Calculated properties

RhSbS in Pmn21 / BEEF-vdW / unit cell volume (6 atoms): 119.5 Å³ / volume per atom: 19.91 Å³
NaBiO2 in R-3m / GGA-PBE / unit cell volume (hexagonal axes, Z = 3): 187.2 Å³
Ge1 Mo2 Si1 Zr2 in P2$_{1}$/m, no. 11 / r²SCAN / unit cell volume (12 atoms): 205.9 Å³
Cd5 Pb1 Se6 in P-3m1, no. 164 / PET-OMAD-S (machine-learned potential) / unit cell volume: 279.2 Å³ / number of formula units Z: 1 / volume per atom: 23.27 Å³
Br2 Hg3 Se2 in C2/m, no. 12 / AM05 / unit cell volume (56 atoms): 1715 Å³ / volume per atom: 30.63 Å³
fluorite MgF$_{2}$ in Fm-3m, no. 225 / GGA-PBE / unit cell volume (Z = 4): 125.3 Å³
Ag1 Cr3 O8 in C2/m, no. 12 / r²SCAN+U+rVV10 / unit cell volume (24 atoms): 310.3 Å³
Bi1 Cl5 in P6$_{3}$/mmc, no. 194 / HSE06+D3 / unit cell volume: 407.3 Å³ / number of atoms in the cell: 12
Al3 Cu2 Ga3 La2 in C2, no. 5 / MACE-MPA-0 (machine-learned potential) / unit cell volume (20 atoms): 390.6 Å³
rock salt ZnO in Fm-3m, no. 225 / r²SCAN / unit cell volume (8 atoms): 77.72 Å³
Eu1 Ge15 Si1 Te31 in P1, no. 1 / r²SCAN+rVV10 / unit cell volume (48 atoms): 1603 Å³ / volume per atom: 33.39 Å³
Y5Zn2Sn in I4/mcm / r²SCAN / unit cell volume: 846.4 Å³ / number of formula units Z: 4